Computed values

NaOCN (sodium cyanate) in R3m by r2SCAN => volume of the unit cell (hexagonal axes) 165.7 Å³, number of atoms in the cell 12
rock-salt lanthanum arsenide by r2SCAN => volume of the unit cell 238.0 Å³, number of atoms in the cell 8